Calculated properties

* Cs₃AlS₃ in P2₁/c: r2SCAN+rVV10 unit cell volume (Z = 4) 932.4 Å³, volume per atom 33.30 Å³
* CoCuAl₂ in Pmc2₁: r2SCAN+rVV10 unit-cell volume 97.95 Å³, number of atoms in the cell 8, volume per atom 12.24 Å³